{"formula": "NiAg6", "sg": "R-3m", "xc": "PBEsol+DMFT", "electronic heat capacity coefficient [mJ/(mol K²)]": 11.396}